Computed values

Task: estimate the DFT-HSE06 result for AcLi$_{2}$NaP$_{2}$ (P$\bar{3}$m1, no. 164).
Answer: cell volume (6 atoms) 120.6 Å³

Task: estimate the DFT-PBEsol result for CuNiCo (I4mm, no. 107).
Answer: cell volume (6 atoms) 64.25 Å³ and volume per atom 10.71 Å³

Task: estimate the MACE-MPA-0 (machine-learned potential) result for Au$_{2}$CuLa$_{4}$Ge (Pmm2, no. 25).
Answer: cell volume (8 atoms) 219.6 Å³

Q: What does DFT-PBEsol give for Na2LiRhH6 (P-3m1)?
A: The cell volume is 113.8 Å³ and the number of formula units Z is 1.

Task: estimate the r2SCAN+rVV10 result for MgYbCs$_{2}$As$_{2}$ (P$\bar{4}$m2, no. 115).
Answer: cell volume (6 atoms) 196.3 Å³

Q: What does PBE+D3(BJ) give for Al$_{3}$Se$_{2}$S (Cm, no. 8)?
A: The cell volume (Z = 4) is 563.7 Å³.

Q: What does DFT-HSE06 give for AgSO$_{3}$ (P2$_{1}$/m, no. 11)?
A: The cell volume (20 atoms) is 251.9 Å³.

Task: estimate the DFT-r2SCAN result for Pt$_{2}$LuSi$_{2}$ (I4/mmm, no. 139).
Answer: cell volume 167.2 Å³ and number of formula units Z 2

Task: estimate the DFT-PBEsol result for ScBa2BiO6 (P4/mmm).
Answer: cell volume 147.4 Å³, number of atoms in the cell 10 and volume per atom 14.74 Å³

Task: estimate the DFT-r2SCAN result for Pt$_{6}$HfY (P4/mmm, no. 123).
Answer: cell volume (8 atoms) 133.2 Å³

Q: What does r2SCAN+rVV10 give for MoSnSe$_{4}$ (P3m1, no. 156)?
A: The cell volume (6 atoms) is 141.8 Å³ and the volume per atom is 23.63 Å³.

Task: estimate the r2SCAN+rVV10 result for MnTiSc$_{3}$P$_{5}$ (R$\bar{3}$m, no. 166).
Answer: cell volume (hexagonal axes, 120 atoms) 2059 Å³

Task: estimate the DFT-HSE06 result for PbFe$_{5}$ (P$\bar{3}$m1, no. 164).
Answer: cell volume (Z = 1) 87.17 Å³

Task: estimate the r2SCAN+rVV10 result for Sr$_{2}$Ba$_{2}$AsPH$_{2}$ (P2$_{1}$, no. 4).
Answer: cell volume (Z = 2) 442.1 Å³

Task: estimate the MACE-MPA-0 (machine-learned potential) result for NiFe (Pmmm).
Answer: cell volume (Z = 1) 22.77 Å³

Task: estimate the DFT-r2SCAN result for Zn$_{2}$IrNi$_{5}$ (P$\bar{1}$, no. 2).
Answer: cell volume 185.9 Å³, number of atoms in the cell 16 and volume per atom 11.62 Å³

Q: What does r2SCANh give for NaKO (Fddd, no. 70)?
A: The cell volume (Z = 16) is 847.2 Å³.

Task: estimate the r2SCAN+U result for MoNiCa$_{2}$O$_{6}$ (R3, no. 146).
Answer: cell volume (hexagonal axes) 373.5 Å³ and number of formula units Z 3

Task: estimate the SevenNet-0 (machine-learned potential) result for NiAuSn8 (C222).
Answer: cell volume 495.1 Å³ and number of formula units Z 2

Q: What does DFT-PBE give for ReCsS$_{4}$ (I4$_{1}$/amd, no. 141)?
A: The cell volume (24 atoms) is 874.7 Å³.

Task: estimate the DFT-r2SCAN result for Ni2Ge (P-62m).
Answer: cell volume (Z = 3) 105.1 Å³

Q: What does PET-OMat-S (machine-learned potential) give for BAlAsSb (Pmm2)?
A: The cell volume is 85.12 Å³ and the number of formula units Z is 1.

Q: What does DFT-PBEsol give for LiKS (P4/nmm, no. 129)?
A: The cell volume (Z = 2) is 126.1 Å³ and the volume per atom is 21.02 Å³.

Q: What does DFT-PBE give for AlB2-type NbB$_{2}$?
A: The cell volume is 27.74 Å³ and the number of formula units Z is 1.

Task: estimate the rigid-ion Morse (force field) result for ordered Ba$_{0.5}$Ca$_{0.5}$TiO$_{3}$ (Pm, no. 6) (remark: doubtful).
Answer: cell volume (10 atoms) 121.1 Å³

Task: estimate the r2SCAN+U result for FeNi$_{2}$F$_{7}$ (P$\bar{1}$, no. 2).
Answer: cell volume (20 atoms) 226.8 Å³ and volume per atom 11.34 Å³

Task: estimate the r2SCAN+rVV10 result for Ge$_{2}$SiS$_{6}$ (I2$_{1}$2$_{1}$2$_{1}$, no. 24).
Answer: cell volume 819.0 Å³ and number of atoms in the cell 36

Task: estimate the DFT-PBEsol result for Zn$_{4}$YBa (Immm, no. 71).
Answer: cell volume (12 atoms) 273.3 Å³ and volume per atom 22.78 Å³

Task: estimate the DFT-HSE06 result for AcKS$_{2}$ (P6$_{3}$/mmc, no. 194).
Answer: cell volume 251.3 Å³, number of formula units Z 2 and volume per atom 31.41 Å³

Task: estimate the PET-OMat-S+D3(BJ) (machine-learned potential) result for S (P3221) (remark: doubtful: it relaxed to a cell whose proportions differ from the given one's by over 8%).
Answer: cell volume (9 atoms) 209.9 Å³

Task: estimate the DFT-PBEsol result for NiCoScSi$_{2}$ (I$\bar{4}$m2, no. 119).
Answer: cell volume 133.6 Å³ and number of atoms in the cell 10

Q: What does DFT-r2SCAN give for GaInZnTe$_{4}$ (I$\bar{4}$, no. 82)?
A: The cell volume is 454.0 Å³ and the number of atoms in the cell is 14.